Q: What does r²SCAN+rVV10 with HSE06 band edges give for tetragonal MgF₂(110) on tetragonal FeGa₃(001)?
A: The VBO (MgF₂ − FeGa₃) is -6.76 eV and the CBO (MgF₂ − FeGa₃) is 1.95 eV.

Task: estimate the r²SCAN+rVV10 with HSE06 band edges result for cubic KBr(110) on half-Heusler YPtSb(110), fit 2.
Answer: VBO (KBr − YPtSb) -4.50 eV and CBO (KBr − YPtSb) 0.370 eV

Task: estimate the r²SCAN+rVV10 with HSE06 band edges result for tetragonal Ba₄Sb₂O(001) on HfO₂(010) (Pbca).
Answer: VBO (Ba₄Sb₂O − HfO₂) 4.56 eV and CBO (Ba₄Sb₂O − HfO₂) -0.49 eV

Task: estimate the r²SCAN+rVV10 with HSE06 band edges result for rhombohedral SnSb₂Te₄(0001) on trigonal Te(101̄0).
Answer: VBO (SnSb₂Te₄ − Te) -0.05 eV and CBO (SnSb₂Te₄ − Te) -0.24 eV